Compound & Symmetry & Functional & Result \\
\hline
BaAg$_{2}$Ga$_{3}$ & Cmcm & DFT-r2SCAN & unscreened intraband plasma energy 3.01 eV; minimum unscreened ħω_p over polarizations 2.04 eV; lowest plasmon energy 10.87 eV; Q$_{LSP}$ (−ε′/ε″) at 633 nm 0.16; absorptance averaged over the solar spectrum in the opaque limit 38 %; daylight transmittance of a 10 nm film 19 % \\
SrNi$_{4}$Zn$_{8}$ & I4/mmm & DFT-r2SCAN & unscreened intraband plasma energy 5.29 eV; minimum unscreened ħω_p over polarizations 3.95 eV; lowest plasmon energy 12.72 eV; Q$_{LSP}$ (−ε′/ε″) at 633 nm 0.14; absorptance averaged over the solar spectrum in the opaque limit 34 %; daylight transmittance of a 10 nm film 25 % \\
Hf6InSn & P4/mmm & DFT-r2SCAN & unscreened intraband plasma energy 3.38 eV; minimum unscreened ħω_p over polarizations 3.23 eV; lowest plasmon energy 16.70 eV; Q$_{LSP}$ (−ε′/ε″) at 633 nm 0.49; absorptance averaged over the solar spectrum in the opaque limit 39 %; daylight transmittance of a 10 nm film 27 % \\
Ta2Co2In & P4/mbm & DFT-r2SCAN & unscreened intraband plasma energy 2.33 eV; minimum unscreened ħω_p over polarizations 1.71 eV; lowest plasmon energy 18.05 eV; absorptance averaged over the solar spectrum in the opaque limit 44 %; daylight transmittance of a 10 nm film 15 %; energy width ΔE of the hyperbolic window 0.00 eV \\
Rh$_{2}$PtSb & Immm & DFT-r2SCAN & unscreened intraband plasma energy 4.85 eV; minimum unscreened ħω_p over polarizations 4.01 eV; lowest plasmon energy 21.96 eV; Q$_{LSP}$ (−ε′/ε″) at 633 nm 0.25; absorptance averaged over the solar spectrum in the opaque limit 37 %; daylight transmittance of a 10 nm film 21 % \\
HfTiIn$_{2}$ & P4/mmm & DFT-r2SCAN & unscreened intraband plasma energy 3.55 eV; lowest plasmon energy 13.68 eV; absorptance averaged over the solar spectrum in the opaque limit 47 %; daylight transmittance of a 10 nm film 28 %; average interband dielectric loss factor ε″ over the 800–2500 nm band 30 \\
Mg$_{3}$ZnGa & P1 & DFT-r2SCAN & unscreened intraband plasma energy 5.37 eV; minimum unscreened ħω_p over polarizations 4.36 eV; lowest plasmon energy 12.19 eV; Q$_{LSP}$ (−ε′/ε″) at 633 nm 1.2; absorptance averaged over the solar spectrum in the opaque limit 19 %; daylight transmittance of a 10 nm film 14 % \\
LaNiCuAl & R3m & DFT-r2SCAN & unscreened intraband plasma energy 4.63 eV; minimum unscreened ħω_p over polarizations 3.21 eV; lowest plasmon energy 12.67 eV; Q$_{LSP}$ (−ε′/ε″) at 633 nm 0.41; absorptance averaged over the solar spectrum in the opaque limit 39 %; daylight transmittance of a 10 nm film 33 % \\
Y$_{3}$Mg$_{3}$IrPd$_{2}$ & P$\bar{6}$2m & DFT-r2SCAN & unscreened intraband plasma energy 3.11 eV; minimum unscreened ħω_p over polarizations 2.63 eV; lowest plasmon energy 11.46 eV; Q$_{LSP}$ (−ε′/ε″) at 633 nm 0.62; absorptance averaged over the solar spectrum in the opaque limit 39 %; daylight transmittance of a 10 nm film 38 % \\
Zr$_{5}$Ru$_{4}$Ga & P4/mmm & DFT-r2SCAN & unscreened intraband plasma energy 2.88 eV; minimum unscreened ħω_p over polarizations 2.48 eV; lowest plasmon energy 14.08 eV; absorptance averaged over the solar spectrum in the opaque limit 43 %; daylight transmittance of a 10 nm film 19 %; energy width ΔE of the hyperbolic window 0.00 eV \\
Mg$_{2}$HfTi & R3m & DFT-r2SCAN & unscreened intraband plasma energy 3.05 eV; minimum unscreened ħω_p over polarizations 1.88 eV; lowest plasmon energy 14.33 eV; Q$_{LSP}$ (−ε′/ε″) at 633 nm 0.42; absorptance averaged over the solar spectrum in the opaque limit 32 %; daylight transmittance of a 10 nm film 15 % \\
Au$_{6}$Bi$_{5}$ & Cmmm & DFT-r2SCAN & unscreened intraband plasma energy 6.26 eV; minimum unscreened ħω_p over polarizations 5.18 eV; lowest plasmon energy 10.28 eV; Q$_{LSP}$ (−ε′/ε″) at 633 nm 0.55; absorptance averaged over the solar spectrum in the opaque limit 27 %; daylight transmittance of a 10 nm film 17 % \\